Ca2Pt4SnSb3 (space group P-4m2, No. 115); r2SCAN; bare plasma frequency ω_pl 4.68 eV; Fermi-surface rms average of v_F 6.26 ×10⁵ m/s; resistivity–mean free path product (ρλ) 14.9 ×10⁻¹⁶ Ω m²; plasma frequency along the direction where it is lowest 3.99 eV; ω_p,max 4.99 eV; resistivity–mean free path product along the best axis 13.5 ×10⁻¹⁶ Ω m²
V2ZnC (space group R3m, No. 160); r2SCAN; bare plasma frequency ω_pl 1.88 eV; Fermi-surface rms average of v_F 2.00 ×10⁵ m/s; resistivity–mean free path product (ρλ) 29.9 ×10⁻¹⁶ Ω m²; plasma frequency along the direction where it is lowest 1.84 eV; ω_p,max 1.94 eV; resistivity–mean free path product along the best axis 29.1 ×10⁻¹⁶ Ω m²
BaMg2Sn4 (space group Immm, No. 71); r2SCAN; bare plasma frequency ω_pl 3.77 eV; Fermi-surface rms average of v_F 7.93 ×10⁵ m/s; resistivity–mean free path product (ρλ) 28.4 ×10⁻¹⁶ Ω m²; plasma frequency along the direction where it is lowest 3.06 eV; ω_p,max 4.43 eV; resistivity–mean free path product along the best axis 21.5 ×10⁻¹⁶ Ω m²
Hf3SiC (space group Cmcm); r2SCAN; bare plasma frequency ω_pl 4.04 eV; Fermi-surface rms average of v_F 4.66 ×10⁵ m/s; resistivity–mean free path product (ρλ) 14.7 ×10⁻¹⁶ Ω m²; plasma frequency along the direction where it is lowest 3.21 eV; ω_p,max 5.28 eV; resistivity–mean free path product along the best axis 8.75 ×10⁻¹⁶ Ω m²
Pt3InO6 (space group Cmmm, No. 65); r2SCAN; bare plasma frequency ω_pl 2.17 eV; Fermi-surface rms average of v_F 2.81 ×10⁵ m/s; resistivity–mean free path product (ρλ) 32.1 ×10⁻¹⁶ Ω m²; plasma frequency along the direction where it is lowest 1.08 eV; ω_p,max 3.40 eV; resistivity–mean free path product along the best axis 14.2 ×10⁻¹⁶ Ω m²
ScGaTe2 (space group R-3m, No. 166); r2SCAN+rVV10; bare plasma frequency ω_pl 1.25 eV; Fermi-surface rms average of v_F 3.48 ×10⁵ m/s; resistivity–mean free path product (ρλ) 145 ×10⁻¹⁶ Ω m²; plasma frequency along the direction where it is lowest 1.05 eV; ω_p,max 1.34 eV; resistivity–mean free path product along the best axis 118 ×10⁻¹⁶ Ω m²
Ca5ScAu6 (space group Cmmm); r2SCAN; bare plasma frequency ω_pl 5.23 eV; Fermi-surface rms average of v_F 6.11 ×10⁵ m/s; resistivity–mean free path product (ρλ) 11.7 ×10⁻¹⁶ Ω m²; plasma frequency along the direction where it is lowest 4.81 eV; ω_p,max 5.53 eV; resistivity–mean free path product along the best axis 10.4 ×10⁻¹⁶ Ω m²
ScCu4ZnGa2 (space group R-3m, No. 166); r2SCAN; bare plasma frequency ω_pl 6.27 eV; Fermi-surface rms average of v_F 7.05 ×10⁵ m/s; resistivity–mean free path product (ρλ) 9.19 ×10⁻¹⁶ Ω m²; plasma frequency along the direction where it is lowest 6.19 eV; ω_p,max 6.44 eV; resistivity–mean free path product along the best axis 8.72 ×10⁻¹⁶ Ω m²